Computed values

## ordered Ta₁.₅Nb₀.₅Rh₂In in Amm2, biaxially strained by +1.6% in the (010) plane
PET-OMAD-S (machine-learned potential) results
lowest optical phonon frequency at Γ (imaginary shown as negative): 79.26 cm-1

## Rb(HF)(H₂PO₄) in Pna2₁
r2SCAN meta-GGA results
Froehlich coupling parameter of the electron polaron: 4.16
electron polaron binding energy: 232 meV
polaron-renormalized electron effective mass: 1.4 mₑ
Fröhlich α (holes): 25.4
average ħω_LO: 53 meV